DFT results

Formula; Space group; Case; Theory; Remark; Result; lab value
MoSi; Cmcm; -; PET-OMat-S (machine-learned potential); -; average volume per atom 14.2 Å³ per atom; -
orthorhombic Al3 P3 S3 Tl2; No. 25; -; HSE06 hybrid DFT; -; calculated smallest direct gap 1.654 eV; -
melt-quenched amorphous La2Si2O7; -; magnesium at an interstitial site (Mg_i); HSE06 hybrid DFT; "this method failed its lab check; a learned potential made the glass"; "standard deviation of the (+2/+1) charge transition level above the VBM across sites 0.41 eV; standard deviation of the (+1/0) charge transition level above the VBM across sites 0.34 eV; standard deviation of the (+2/0) charge transition level above the VBM across sites 0.26 eV"; -
PuHCl; R-3m; -; r²SCAN+rVV10; -; m_e* 13.00 m_0; -
orthorhombic niobium iron boride (NbFeB3); No. 63; -; r2SCAN meta-GGA; metallic, and in good metals electrons carry most of the heat; "Pugh's ratio B/G 1.23; compressional wave velocity 8.82 km s⁻¹; transverse acoustic velocity 5.51 km s⁻¹; average speed of sound 6.07 km s⁻¹; Debye temperature 874 K; minimum lattice thermal conductivity 2.6 W m-1 K-1"; -
tetragonal As7 In8 N1 S32; No. 81; -; r²SCAN+rVV10; -; bulk modulus K 24 GPa; -
rhombohedral sodium europium sulfide (NaEuS2); No. 166; -; r2SCAN meta-GGA; -; "absorption cross section per particle volume (C_abs/V) for a small sphere immersed in water, 400 to 700 nm 6.3 μm²/μm³; absorption cross section per particle volume (C_abs/V) for a small sphere immersed in water, 700 to 1350 nm 7.6 μm²/μm³"; -
Lu2Ti4O11; C2/c; -; r²SCAN with spin–orbit coupling; -; "energy separation of the spin-split valence bands 0.00 meV; k-linear spin-splitting coefficient of the valence band 0.00 eV Å; spin-orbit-induced spin splitting in the conduction band 0.00 meV; conduction-band spin-splitting coefficient α 0.00 eV Å"; -
monoclinic Li4 O6 Si1 Sn1; No. 5; -; r2SCAN meta-GGA; -; "mean Bader basin volume V_Bader of Li 2.9 Å³; mean Bader basin volume V_Bader of Sn 9.6 Å³; mean Bader basin volume V_Bader of Si 2.6 Å³; mean Bader basin volume V_Bader of O 13.6 Å³"; -
hexagonal tantalum iron boride (TaFeB4); No. 191; (11-20) surface, 4.6 Å thick layer; HSE06 hybrid DFT; -; calculated band gap 0.00 eV; -
orthorhombic sodium thallium tin chloride (NaTl2SnCl5); No. 36; -; r²SCAN+rVV10; -; "principal component of the electric field gradient at the sodium site -0.77 ×10²¹ V/m²; EFG asymmetry parameter η at the Na site 0.77; absolute value of eQV_zz/h at the sodium nucleus 1.94 MHz; highest ν_NQR(Na) 1.06 MHz; principal component of the electric field gradient at the tin site 6.65 ×10²¹ V/m²; EFG asymmetry parameter η at the Sn site 0.27"; -
hexagonal Cs6 S4 Si1; No. 186; -; DFT (PBEsol); -; calculated band gap 0.00 eV; -
orthorhombic As2 S1 Sc3; No. 71; under 20 GPa; PET-MAD-S 1.6 (machine-learned potential); without LO-TO splitting; highest-frequency Γ mode without LO–TO splitting 370 cm-1; -
monoclinic silver palladium selenide (AgPd3Se6); No. 11; -; r2SCAN meta-GGA; -; "silver 4d occupation number per atom 9.8; silver 4d band centre (filled states only, Fermi level at zero) -3.65 eV; palladium 4d occupation number per atom 8.8; palladium 4d band centre (filled states only, Fermi level at zero) -3.37 eV; selenium 4p occupation number per atom 4.3; selenium 4p band centre (filled states only, Fermi level at zero) -3.35 eV"; -
zircon GdVO4(100) on orthorhombic Cu2ZnSiS4(010); -; -; r²SCAN+rVV10 with HSE06 band edges; 4f levels left out; "VBM of GdVO4 relative to Cu2ZnSiS4 -2.87 eV; CBM of GdVO4 relative to Cu2ZnSiS4 -1.11 eV"; -
orthorhombic rubidium rhodium oxide (Rb7RhO6); No. 72; -; r2SCAN meta-GGA; -; "principal component of the electric field gradient at the rhodium site -2.34 ×10²¹ V/m²; EFG asymmetry parameter η at the Rh site 0.70"; -
trigonal lanthanum palladium silicide (La2Pd6Si); No. 164; -; r2SCAN meta-GGA; -; "average QTAIM charge of La 1.58 e; average QTAIM charge of Pd -0.63 e; average QTAIM charge of Si 0.63 e"; -
monoclinic Ac2 N2 Np1 Te2; No. 12; -; r²SCAN+rVV10; -; average volume per atom 26.4 Å³ per atom; -
trigonal hafnium titanium selenide (HfTi4Se10); No. 164; -; r²SCAN+rVV10; -; heat of formation -1.34 eV per atom; -
triclinic Ba1 Cr2 O12 Se4; No. 2; -; r²SCAN+U shifted to the HSE06 gap; -; "photon energy at which the direct absorption coefficient reaches 1 μm⁻¹ 4.79 eV; calculated E_onset − E_g 0.28 eV; photon energy at which the direct absorption coefficient reaches 10 μm⁻¹ 5.52 eV; direct-transition absorption coefficient α(589 nm) 0.00 per μm; limiting efficiency of a 0.5-micrometre-thick solar cell based on the direct absorption spectrum 0.0 %"; -
rhombohedral Ag6 F12 Ge1; No. 148; -; r2SCAN meta-GGA; -; "C11 76.9 GPa; C12 58.4 GPa; C13 51.9 GPa; C33 78.8 GPa; C44 5.7 GPa; C14 -0.1 GPa"; -
tetragonal silver manganese gallium sulfide (Ag2MnGaS4); No. 82; -; r2SCAN meta-GGA; -; "modulus of rigidity 13.8 GPa; elastic modulus 38.7 GPa; lateral contraction ratio ν 0.40; calculated density 4.50 g cm⁻³; bulk modulus under hydrostatic loading 65.4 GPa; A^U 1.3"; -
MnNiP2; Pmc21; -; r2SCAN meta-GGA; -; heat of formation -0.49 eV per atom; -
oxygen at an interfacial interstitial position in the PtSi(110)/Si(111) contact; -; 0.65·10¹⁴ at./cm²; r2SCAN meta-GGA; "another sort of site lies lower; an idealized interface; this method failed its lab check"; "segregation energy from bulk Si -1.13 eV; E(solute at interface) − E(solute in bulk PtSi) -3.16 eV; electron Schottky barrier height shift, doped minus undoped 0.00 eV"; -
tetragonal potassium sodium palladium hydride (KNaPdH4); No. 119; -; r2SCAN meta-GGA; -; average volume per atom 16.0 Å³ per atom; -
tetragonal lithium yttrium telluride (LiY3Te4); No. 139; (100) surface; r2SCAN meta-GGA; -; "meta-GGA (r2SCAN) adsorption energy for *H 0.04 eV; adsorption energy of NH2 calculated with the r²SCAN functional -0.93 eV; r2SCAN adsorption energy of H relative to that of NH2 0.97 eV"; -
In2B25P27; Imm2; close pair; DD-PBE0; -; "calculated largest spacing between adjacent energy levels near the Fermi level 0.924 eV; calculated HOMO-LUMO gap 0.924 eV"; -
C; Fd3̄m, no. 227; substitutional Mn dopant; the study of a defect in DD-RSH-CAM (with r²SCAN's lattice and size correction); -; "donor level below the CBM (DD-RSH-CAM) 3.78 eV; DD-RSH-CAM acceptor ionisation energy of the defect, measured from the valence band edge 3.49 eV"; -
dolomite-type BaSn(BO3)2; -; 300 K; r2SCAN meta-GGA; -; "lattice component of thermal conductivity (κ_l) 4.3 W m-1 K-1; isotopically pure lattice thermal conductivity 4.3 W m-1 K-1; phonon thermal conductivity for a grain size of 100 nm 3.1 W m-1 K-1; thermal diffusivity of the lattice 2.1 mm²/s; volumetric heat capacity at constant volume 2.08 MJ/(m³ K); heat-capacity-weighted mean anharmonic linewidth relative to frequency (%) 2.3"; thermal conductivity = 5.4 W/(m K) (low-temperature cofired ceramic)
hexagonal Zr-Fe-Al compound Zr2FeAl3; No. 194; -; r2SCAN meta-GGA; not the ground state; "near-Fermi-level density of states (DOS, window half-width ≈ 0.4 eV) 0.721 states/eV per atom; spin polarisation near the Fermi level 2.46 %"; -
Sr2MnPt4Si3; P-4m2; -; r2SCAN meta-GGA; -; "d(log moment)/d(log volume) 0.43; bulk modulus under hydrostatic loading 121 GPa"; -
K2MgWO2(PO4)2; P41212; -; r2SCAN meta-GGA; -; cohesive energy per atom with spin-orbit coupling (SOC) 5.46 eV per atom; -